Computed values

We ran DFT-LDA on a 2D form of WSTe (two layers, turned 180°, S over W) and found that its binding energy of the two layers is 0.242 J/m².
We ran r²SCAN+D3(BJ) on a 2D form of In2Ca2S5 (two layers, parallel, S over In) and found that its binding energy of the two layers is 0.279 J/m².